Computed values

Ag2In2Ga (C2/m) by r2SCAN -> ħω_p (intraband, unscreened) 7.32 eV, smallest principal value of unscreened ħω_p 6.99 eV, lowest volume plasmon energy Ep 10.63 eV, plasmonic quality factor −ε1/ε2 at 633 nm 1.2, solar absorptance of an opaque sample 19 %, visible light transmission (VLT) through a 10 nm film 17 %
La2AuZn4Al3 (P-4m2) by r2SCAN -> ħω_p (intraband, unscreened) 4.60 eV, smallest principal value of unscreened ħω_p 4.25 eV, lowest volume plasmon energy Ep 12.92 eV, plasmonic quality factor −ε1/ε2 at 633 nm 0.14, solar absorptance of an opaque sample 40 %, visible light transmission (VLT) through a 10 nm film 23 %
orthorhombic HfMo3 (No. 71) by r2SCAN -> ħω_p (intraband, unscreened) 6.12 eV, smallest principal value of unscreened ħω_p 5.51 eV, lowest volume plasmon energy Ep 11.01 eV, plasmonic quality factor −ε1/ε2 at 633 nm 0.16, solar absorptance of an opaque sample 34 %, visible light transmission (VLT) through a 10 nm film 15 %
tetragonal W2FePt (No. 123) by r2SCAN -> ħω_p (intraband, unscreened) 5.16 eV, smallest principal value of unscreened ħω_p 3.99 eV, lowest volume plasmon energy Ep 15.34 eV, plasmonic quality factor −ε1/ε2 at 633 nm 0.10, solar absorptance of an opaque sample 35 %, visible light transmission (VLT) through a 10 nm film 15 %
tetragonal ScCu2Ge2 (No. 139) by r2SCAN -> ħω_p (intraband, unscreened) 4.33 eV, smallest principal value of unscreened ħω_p 3.87 eV, lowest volume plasmon energy Ep 16.53 eV, plasmonic quality factor −ε1/ε2 at 633 nm 0.06, solar absorptance of an opaque sample 44 %, visible light transmission (VLT) through a 10 nm film 25 %
FeCu2Al7 (P4/mnc) by r2SCAN -> ħω_p (intraband, unscreened) 3.17 eV, smallest principal value of unscreened ħω_p 2.77 eV, lowest volume plasmon energy Ep 17.31 eV, solar absorptance of an opaque sample 39 %, visible light transmission (VLT) through a 10 nm film 12 %, spectral width of the indefinite-permittivity range 0.00 eV
monoclinic ZrCoP (No. 11) by r2SCAN -> ħω_p (intraband, unscreened) 1.87 eV, smallest principal value of unscreened ħω_p 1.44 eV, lowest volume plasmon energy Ep 20.45 eV, solar absorptance of an opaque sample 47 %, visible light transmission (VLT) through a 10 nm film 21 %, spectral width of the indefinite-permittivity range 0.00 eV
Nb2Co2Au (P4/mbm) by r2SCAN -> ħω_p (intraband, unscreened) 2.80 eV, smallest principal value of unscreened ħω_p 2.45 eV, lowest volume plasmon energy Ep 14.61 eV, solar absorptance of an opaque sample 43 %, visible light transmission (VLT) through a 10 nm film 15 %, spectral width of the indefinite-permittivity range 0.00 eV
tetragonal LaPt2As2 (No. 129) by r2SCAN -> ħω_p (intraband, unscreened) 3.90 eV, smallest principal value of unscreened ħω_p 2.67 eV, lowest volume plasmon energy Ep 13.38 eV, solar absorptance of an opaque sample 47 %, visible light transmission (VLT) through a 10 nm film 30 %, spectral width of the indefinite-permittivity range 0.00 eV
monoclinic Y3Cu2Ga4 (No. 12) by r2SCAN -> ħω_p (intraband, unscreened) 3.66 eV, smallest principal value of unscreened ħω_p 3.25 eV, lowest volume plasmon energy Ep 13.97 eV, plasmonic quality factor −ε1/ε2 at 633 nm 0.37, solar absorptance of an opaque sample 44 %, visible light transmission (VLT) through a 10 nm film 37 %
tetragonal Ca2AuBi (No. 123) by r²SCAN+rVV10 -> ħω_p (intraband, unscreened) 4.25 eV, smallest principal value of unscreened ħω_p 2.33 eV, lowest volume plasmon energy Ep 11.18 eV, plasmonic quality factor −ε1/ε2 at 633 nm 0.52, solar absorptance of an opaque sample 38 %, visible light transmission (VLT) through a 10 nm film 32 %
rhombohedral BaNi2Ge (No. 166) by r2SCAN -> ħω_p (intraband, unscreened) 4.92 eV, smallest principal value of unscreened ħω_p 1.66 eV, lowest volume plasmon energy Ep 10.89 eV, plasmonic quality factor −ε1/ε2 at 633 nm 0.09, solar absorptance of an opaque sample 46 %, visible light transmission (VLT) through a 10 nm film 37 %